Within DFT-r2SCAN, BaAuZnGe2 [I-4m2] is found to have a magnitude of e²qQ/h at the Zn site of 7.59 MHz, a position of the highest-frequency peak in the zinc NQR spectrum of 2.28 MHz, an electric field gradient V<sub>zz</sub> at Ge of 5.78 ×10²¹ V/m², a Ge-site field-gradient asymmetry parameter of 0.54, a magnitude of e²qQ/h at the Ge site of 27.4 MHz and a position of the highest-frequency peak in the germanium NQR spectrum of 4.45 MHz. Within r2SCAN+rVV10, SrLaAgTe<sub>2</sub>S [Cmcm] is found to have an effective mass of electrons of 0.63 m0. Within PET-OMat-S (machine-learned potential), CuAg<sub>2</sub>SnSe<sub>4</sub> [I-4] is found to have an arithmetic mean of the Voigt and Reuss shear moduli of 12.67 GPa, a VRH Young's modulus of 35.09 GPa, an elastic stiffness coefficient c<sub>11</sub> of 62.14 GPa, an elastic stiffness coefficient c<sub>12</sub> of 47.88 GPa, an elastic stiffness coefficient c<sub>13</sub> of 44.85 GPa and an elastic stiffness coefficient c<sub>33</sub> of 58.91 GPa. Mo<sub>3</sub>As [P4/nmm] was studied in DFT-r2SCAN, where its magnetization M equals 0.00 μB/atom. Within OFR2, MgYNiCu(110) surface [F-43m] (film thickness 11.4 Å) is found to have a work function of 3.22 eV. Co<sub>3</sub>RhSe<sub>8</sub> [C2/m] was studied in r2SCAN+rVV10, where its wavelength of the reflectance dip equals 690 nm and its dip reflectivity R<sub>dip</sub> equals 46 %. NdZnSbO [P4/nmm] was studied in HSEsol (remark: 4f levels left out), where its computed lowest direct bandgap equals 0.80 eV. A neutral vacancy on the Al sublattice (VAl) in Heusler ScAu<sub>2</sub>Al (Al-rich growth conditions) was studied in DFT-r2SCAN, where its energy of formation equals 1.67 eV. Within DFT-HSE06, the (011) face of wittichenite (BiCu<sub>3</sub>S<sub>3</sub>) (S termination above Cu and S, from the bulk band edges) is found to have a surface ionization energy of 5.68 eV. When BiCu3S3 (P212121) is measured, the surface ionisation energy is 4.98 eV (XPS). NaNO2 [Imm2] was studied in DFT-r2SCAN, where its formation energy from the elements equals -0.96 eV atom⁻¹. Measurements on it find a formation enthalpy of -359.4 kJ/mol, or -0.9312 eV/atom (298 K). Within DFT-HSE06, Bi<sub>14</sub>WO<sub>24</sub> [P1] is found to have a computed electronic band gap of 3.99 eV. Hf5Al2C3 [R-3m] was studied in DFT-r2SCAN, where its distance between the nearest hafnium and carbon atoms equals 2.23 Å and its distance between the nearest hafnium and aluminum atoms equals 3.00 Å. Within r2SCAN+U, CaCrP<sub>2</sub>O<sub>7</sub> [P-1] is found to have an axial strain ε<sub>a</sub> (%) at a volume strain of 1% of 0.01, a percent change in lattice parameter b per 1% change in volume of 0.24 and an axial strain ε<sub>c</sub> (%) at a volume strain of 1% of 0.71. RbAgScCl<sub>5</sub> [C2/c] was studied in r2SCAN+rVV10, where its electric field gradient V<sub>zz</sub> at Sc equals 1.91 ×10²¹ V/m², its Sc-site field-gradient asymmetry parameter equals 0.58, its magnitude of e²qQ/h at the Sc site equals 10.1 MHz and its position of the highest-frequency peak in the scandium NQR spectrum equals 2.10 MHz. CoAl on InP (110) was studied in r2SCAN with HSE06 band edges (remark: this method failed a lab check: a barrier's change between two contacts on one III–V crystal; this method failed a lab check: a barrier's change between two nitrides or other such compounds on Si or Ge), where its electron barrier height equals 0.32 eV and its hole barrier height equals 1.02 eV. WAu<sub>5</sub> [P-62m] ((0001) in-plane biaxial strain of +2.4%) was studied in DFT-r2SCAN, where its atomic volume equals 17.5 Å³ per atom.